## BaSe3 (P-421m), self-trapped hole
r2SCAN+rVV10 results
remark: no self-trapped carrier was found
trapping energy: 0.00 eV